* rhombohedral Ca2BiSbO6 in R3: r2SCAN meta-GGA wavenumber ν̃ of the most intense IR line 347 cm^-1, intensity of the strongest infrared line 2939 km/mol, total infrared intensity 9461 km/mol, largest ωLO among the polar modes 662 cm^-1
* trigonal CaBi2O6 in P-31m, -1% biaxial strain in the (0001) plane: r2SCAN meta-GGA wavenumber of the lowest-lying optical phonon at the Brillouin zone centre (negative if imaginary) 73.51 cm^-1
* monoclinic ZrO2 in P21/c, lanthanum at the zirconium position (La_Zr): HSE06 hybrid DFT magnetic moment (q = 0) 1 μB, magnetic moment (q = -1) 0 μB
* cubic CaMgZnGa in F-43m: r2SCAN meta-GGA volume 20.6 Å^3/atom
* orthorhombic Sr3Ca4Bi4 in Immm: r²SCAN+rVV10 net magnetic moment μ 0.18 μB/atom
* B0.967Pd0.033N in P63/mmc, randomly substituted solid solution: HSE06 hybrid DFT (remark: The cell didn't keep the structure that is given, since its atoms moved up to 1.3 Å from their sites, the atoms of one kind of site moved 0.32 Å together and it was strained by 11%, so its values are those of a distorted form) computed band gap 2.04 eV
* La2AcTaNb2O12 in Cc: r2SCAN meta-GGA K0 131 GPa
* Sc2Au4Zn5 in Fmmm: r2SCAN meta-GGA abs. cross section per particle volume (small sphere in water, 400–700 nm) 16 μm²/μm³, abs. cross section per particle volume (small sphere in water, 700–1350 nm) 5.0 μm²/μm³
* monoclinic SrAgF4 in C2/m, at 300 K: r2SCAN meta-GGA 50% thermal conductivity accumulation frequency 49 cm^-1, 90% thermal conductivity accumulation frequency 191 cm^-1
* monoclinic Sr2GdMoO6 in P21/c: r²SCAN+U Sr RMS displacement per axis at 298 K 0.089 Å, Gd RMS displacement per axis at 298 K 0.066 Å, Mo RMS displacement per axis at 298 K 0.058 Å, O RMS displacement per axis at 298 K 0.094 Å
* cubic CuFe5O8 in F-43m: r²SCAN+U Nv at 300 K 2.9e+20 per cm³, E(VB) − E(VB−1) in the spin channel of the valence-band maximum 0.00 eV, E_VBM − E_VBM(opposite spin) 0.26 eV
* hexagonal Nb6ZnBi2 in P-62m, on the lattice of Zr6ZnBi2: PET-MAD-S 1.6 (machine-learned potential) K0 55 GPa
* orthorhombic BaInSi in Imma: r2SCAN meta-GGA Drude plasma frequency 3.73 eV, rms electron group velocity at EF 6.71 ×10⁵ m/s, ρλ 24.5 ×10⁻¹⁶ Ω m², min. plasma freq. 2.66 eV, ωp,max 5.15 eV, ρλ along the most favorable axis 13.1 ×10⁻¹⁶ Ω m²
* orthorhombic ordered Mg0.5Hg0.5Se in Pmn21, antimony at the selenium position (Sb_Se) (next to 1 Hg and 3 Mg), 1 in 16: GGA-PBEsol substitutional energy 2.74 eV
* MnPo in P4/nmm: r²SCANh net magnetic moment μ 0.00 μB/atom
* orthorhombic CS2 in Pnma: PET-MAD-S 1.6+D3(BJ) (machine-learned potential) volume 25.4 Å^3/atom
* Ge-S-Si-Te glass (30 at.% S, 13 at.% Si and 13 at.% Te, balance Ge): r²SCAN+rVV10 (remark: a learned potential made the glass) density 3.95 g/cc
* rhombohedral SrHg2As2 in R-3m: PET-MAD-S 1.6 (machine-learned potential) wavenumber of the lowest-lying optical phonon at the Brillouin zone centre (negative if imaginary) 35.42 cm^-1
* rhombohedral ordered ZnTe0.2Se0.8 in R3m: r²SCAN+SOC (remark: The undoped crystal's own electrons and holes change the coefficient by 10 μV/K or more up to 10¹⁸ per cm³ at 900 K, and the second set's often at heavier doping and lower temperature too. Those values hang on the gap, and on giving electrons and holes the same relaxation time. r2SCAN usually makes a gap too narrow. HSE06 gives these bands a gap of 1.17 eV) thermoelectric power of the undoped crystal at 600 K -311 uV/K, thermoelectric power of the undoped crystal at 900 K -239 uV/K
* Co3(PO4)2·H2O in P21/c: r²SCAN+U E(VB) − E(VB−1) in the spin channel of the valence-band maximum 0.00 eV
* Si26.1Al13.5O36.2N24.2 glass: r²SCAN with HSE06's shift (remark: a learned potential made the glass) computed Tauc bandgap Eg 5.164 eV, n at 633 nm 1.760
* IrSbP in P21/c, +1.5% biaxial strain in the (001) plane: GGA-PBEsol wavenumber of the lowest-lying optical phonon at the Brillouin zone centre (negative if imaginary) 96.04 cm^-1
* monoclinic AuPS2 in Pm, +1% biaxial strain in the (100) plane: HSE06+D3 wavenumber of the lowest-lying optical phonon at the Brillouin zone centre (negative if imaginary) 106.2 cm^-1
* hexagonal Cs3TlPb2(CO3)2AtF3 in P-6m2: r2SCAN meta-GGA volume 22.4 Å^3/atom
* V6PdGe in Pm-3: r2SCAN meta-GGA abs. cross section per particle volume (small sphere in water, 400–700 nm) 11 μm²/μm³, abs. cross section per particle volume (small sphere in water, 700–1350 nm) 3.0 μm²/μm³
* trigonal Hf3S3Se2Te in P3m1, +2.25% biaxial strain in the (0001) plane: r²SCAN+D3(BJ)-ATM (remark: doubtful: the gap is so narrow that the bands may be crossed or inverted) computed band gap 0.10 eV
* B20 PtAl in P213: HSE06+SOC intrinsic Seebeck coefficient at 300 K with DOS scattering -32 uV/K, intrinsic Seebeck coefficient at 600 K with DOS scattering -38 uV/K, intrinsic Seebeck coefficient at 900 K with DOS scattering -43 uV/K
* hexagonal LiAcCrH6 in P-6m2: r2SCAN meta-GGA DOS(EF) (with SOC) 0.12 per eV per atom
* trigonal CaHf2P3 in P-3m1: r2SCAN meta-GGA DOS(EF) (with SOC) 0.24 per eV per atom, binding energy per atom relative to free atoms (SOC included) 5.49 eV per atom
* orthorhombic CrPdAs in Pnma: HSE06 hybrid DFT computed band gap 0.00 eV
* orthorhombic In2Ga4AlP7 in Imm2: DFT-LDA volume 21.2 Å^3/atom
* cubic DyGa3 in Pm-3m: r2SCAN meta-GGA minimum dysprosium–gallium bond distance d_min 2.99 Å